Calculated properties

Calculations on CoH (cobalt monohydride) (P63mc) with r²SCAN yield a cell volume (Z = 2) of 27.76 Å³.